r2SCAN run on Zr4PdZn3 [P4/mmm] finished: field gradient Vzz (Pd) = -6.96 ×10²¹ V/m², field gradient's asymmetry (Pd) = 0.00, quadrupole coupling size (Pd) = 111 MHz, highest NQR line (Pd) = 33.3 MHz
r2SCAN run on Pd7SnAs2Te2 [I4/mmm] finished: field gradient Vzz (Sn) = 3.20 ×10²¹ V/m², field gradient's asymmetry (Sn) = 0.00, field gradient Vzz (As) = -9.00 ×10²¹ V/m², field gradient's asymmetry (As) = 0.00, quadrupole coupling size (As) = 67.7 MHz, highest NQR line (As) = 33.8 MHz
r2SCAN run on Hg2PaF6 [P-31m] finished: field gradient Vzz (F) = 3.32 ×10²¹ V/m², field gradient's asymmetry (F) = 0.30
r2SCAN+U run on RbK2PuI8 [P-1] finished: field gradient Vzz (Rb) = 1.83 ×10²¹ V/m², field gradient's asymmetry (Rb) = 0.83, quadrupole coupling size (Rb) = 5.90 MHz, highest NQR line (Rb) = 3.27 MHz, field gradient Vzz (K) = -0.50 ×10²¹ V/m², field gradient's asymmetry (K) = 0.86
r2SCAN+rVV10 run on SnTeS4 [P2/m] finished: field gradient Vzz (Sn) = 1.22 ×10²¹ V/m², field gradient's asymmetry (Sn) = 0.39, field gradient Vzz (Te) = 2.04 ×10²¹ V/m², field gradient's asymmetry (Te) = 0.95
r2SCAN run on KAlMo2O8 (potassium aluminum molybdate) [P-3m1] finished: field gradient Vzz (K) = -2.63 ×10²¹ V/m², field gradient's asymmetry (K) = 0.00, quadrupole coupling size (K) = 3.83 MHz, highest NQR line (K) = 1.91 MHz, field gradient Vzz (Al) = -0.118 ×10²¹ V/m², field gradient's asymmetry (Al) = 0.00
r2SCAN run on YCuMgSe3 [Cmcm] finished: field gradient Vzz (Mg) = -0.67 ×10²¹ V/m², field gradient's asymmetry (Mg) = 0.11, quadrupole coupling size (Mg) = 3.23 MHz, highest NQR line (Mg) = 0.967 MHz
r2SCAN run on Cu3Au8Al2 [Cmmm] finished: field gradient Vzz (Al) = 0.05 ×10²¹ V/m², quadrupole coupling size (Al) = 0.170 MHz, highest NQR line (Al) = 0.051 MHz